Simulation summary

Calculations on orthorhombic In3Mg2Sr3 (Cmcm) with r2SCAN yield a volume of the unit cell (32 atoms) of 1030 Å³.
With r2SCAN, we obtain for tetragonal CFeNi2Sc (P4/mmm) a volume of the unit cell of 57.30 Å³ and a number of atoms in the cell of 5.
Calculations on rock-salt LaN with SCAN yield a cell volume V (8 atoms) of 148.0 Å³.
With WC, we obtain for orthorhombic AuCsF4 (Immm) a cell volume V of 441.2 Å³, a number of atoms in the cell of 24 and a volume per atom of 18.38 Å³.
With r2SCAN+SOC, we obtain for orthorhombic Ca2HfO4 (Pbam) a conventional cell volume (14 atoms) of 183.4 Å³ and a volume per atom of 13.10 Å³.
With r2SCAN, we obtain for tetragonal AlGeSm (I41md) a unit cell volume (Z = 4) of 259.1 Å³.
With HISS, we obtain for Ti3Pt4 (I4/mmm) a volume of the unit cell (14 atoms) of 219.7 Å³.
With r2SCAN, we obtain for tetragonal AgGa9Y2 (P4/mmm) a cell volume of 223.7 Å³ and a number of atoms in the cell of 12.
With EAM (force field), we obtain for tetragonal Al2Pt (I4/mmm) a volume of the conventional unit cell (Z = 2) of 94.42 Å³ and a volume per atom of 15.74 Å³.
Calculations on cubic NiSiV (F-43m) with PBE yield a unit cell volume of 165.4 Å³ and a number of formula units Z of 4.
With PBEsol, we obtain for rhombohedral AuNiS2 (R-3m) a volume of the conventional unit cell (hexagonal axes, 12 atoms) of 200.7 Å³ and a volume per atom of 16.72 Å³.
Calculations on orthorhombic Ag2AlPbSe4 (I222) with PET-OMat-S (machine-learned potential) yield a unit-cell volume of 400.0 Å³ and a number of atoms in the cell of 16.
Calculations on monoclinic Cl2NbSe2 (C2/m) with r2SCAN+rVV10 yield a volume of the conventional unit cell of 467.6 Å³ and a number of atoms in the cell of 20.
With r2SCAN+rVV10, we obtain for triclinic BiLaO5Ru (P-1) a cell volume of 222.7 Å³ and a number of formula units Z of 2.
With PBEsol, we obtain for rhombohedral AlIn3N4 (R-3m) a unit cell volume (hexagonal axes) of 275.7 Å³ and a number of formula units Z of 3.
Calculations on Mg6AuZn (I4/mmm) with r2SCAN yield a unit cell volume of 319.6 Å³, a number of formula units Z of 2 and a volume per atom of 19.98 Å³.